Cs2Al2As2S in C2/m
functional: DFT (LDA)
lowest ω_opt(Γ) (< 0 if imaginary): 46.10 cm-1

wurtzite LaN in P63mc
functional: hybrid DFT (HSE06)
calculated band gap: 2.17 eV

R-3m KLuS2(0001) on Pnnm Bi2O2S(021)
functional: r²SCAN+rVV10 with HSE06 band edges
band offset VBM(film) − VBM(substrate): 0.790 eV
band offset CBM(film) − CBM(substrate): 2.74 eV

Pt(001) in contact with PdCoO2(01−12)
functional: r²SCAN+rVV10
work of interfacial separation per unit area: 2.34 J/m²
Wad (capped at 2γ_metal): 2.34 J/m²
wetting angle: 94 °
equilibrium interfacial distance d0: 1.92 Å